First-principles data

[PBEsol + spin-orbit coupling] Nb3AsTe3 (P63/m, #176): plasma energy (a) = 1.3 eV, plasma energy (c) = 2.3 eV
[r2SCAN] AlB2-type HfB2 (P6/mmm): plasma energy = 4.8 eV, root mean square Fermi speed = 1.02 ×10⁶ m/s, states of both spins at Fermi level = 0.08 per eV per atom, electron phonon coupling lambda = 0.14, transport electron phonon coupling = 0.14, phonon energy below which half of the transport coupling lies = 26 meV
[r2SCAN] ZrGe2 (Cmcm): plasma energy = 3.6 eV, root mean square Fermi speed = 0.59 ×10⁶ m/s, states of both spins at Fermi level = 0.25 per eV per atom, electron phonon coupling lambda = 0.30, transport electron phonon coupling = 0.31, phonon energy below which half of the transport coupling lies = 21 meV
[r2SCAN] TiSi (Cmcm): plasma energy = 3.1 eV, root mean square Fermi speed = 0.42 ×10⁶ m/s, states of both spins at Fermi level = 0.30 per eV per atom, electron phonon coupling lambda = 0.16, transport electron phonon coupling = 0.16, phonon energy below which half of the transport coupling lies = 30 meV
[r2SCAN] HfRhIrZn (F-43m): plasma energy = 2.7 eV, root mean square Fermi speed = 0.66 ×10⁶ m/s, states of both spins at Fermi level = 0.10 per eV per atom, electron phonon coupling lambda = 0.06, transport electron phonon coupling = 0.06, phonon energy below which half of the transport coupling lies = 14 meV
[r2SCAN] LaMg2 (P63/mmc, #194): plasma energy = 2.4 eV, root mean square Fermi speed = 0.26 ×10⁶ m/s, coupling weighted logarithmic mean phonon energy = 8.1 meV, coupling weighted root mean square phonon energy = 12 meV, lambda times mean square phonon energy = 110 meV², phonon energy below which half of lambda lies = 6.8 meV
[r2SCAN] MoSi2-type Ti2Pd (I4/mmm): plasma energy (a) = 4.9 eV, plasma energy (c) = 4.0 eV
[r2SCAN] B2 RuGa (Pm-3m): plasma energy = 7.6 eV, root mean square Fermi speed = 0.58 ×10⁶ m/s, states of both spins at Fermi level = 0.88 per eV per atom, electron phonon coupling lambda = 0.50, transport electron phonon coupling = 0.57, phonon energy below which half of the transport coupling lies = 15 meV
[r2SCAN] SrPd2Ge2 (I4/mmm, #139): plasma energy (a) = 5.4 eV, plasma energy (c) = 5.6 eV
[r2SCAN] MgPtZn2 (I4/mmm, #139): plasma energy = 6.7 eV, root mean square Fermi speed = 1.09 ×10⁶ m/s, states of both spins at Fermi level = 0.21 per eV per atom, electron phonon coupling lambda = 0.30, transport electron phonon coupling = 0.32, phonon energy below which half of the transport coupling lies = 9.9 meV
[r2SCAN] ScAl3 (R-3m): plasma energy = 4.2 eV, root mean square Fermi speed = 0.64 ×10⁶ m/s, coupling weighted logarithmic mean phonon energy = 26 meV, coupling weighted root mean square phonon energy = 30 meV, lambda times mean square phonon energy = 200 meV², phonon energy below which half of lambda lies = 30 meV
[r2SCAN] WC-type ruthenium monoboride: plasma energy = 6.0 eV, root mean square Fermi speed = 0.74 ×10⁶ m/s, states of both spins at Fermi level = 0.25 per eV per atom, electron phonon coupling lambda = 0.24, transport electron phonon coupling = 0.24, phonon energy below which half of the transport coupling lies = 32 meV